Simulation summary

When CsNaSiF6 (F-43m) is calculated with r²SCAN0, the volume of the unit cell is 578.5 Å³ and the number of formula units Z is 4. When tetragonal perovskite barium titanate is calculated with LDA, the volume of the unit cell is 62.19 Å³ and the number of atoms in the cell is 5. We ran rigid-ion Morse (force field) on SnSi3O8 (R3m) and found that its volume of the unit cell (hexagonal axes) is 706.8 Å³ and its number of atoms in the cell is 36. We ran GFN1-xTB (tight binding) on indium nitride (InN) and found that its volume of the unit cell (Z = 2) is 69.66 Å³. We ran PBEsol on PtCd2 (Fm-3m) and found that its volume of the unit cell is 255.0 Å³ and its number of atoms in the cell is 12. When Mn3FeSi (P213) is calculated with r2SCAN, the volume of the unit cell is 257.4 Å³ and the number of atoms in the cell is 20. When Ga5N3O3 (Pmm2) is calculated with PBEsol, the volume of the unit cell (11 atoms) is 135.7 Å³. When Ga4P2AsSb (P3m1) is calculated with CAM-B3LYP, the volume of the unit cell is 183.8 Å³ and the number of formula units Z is 1.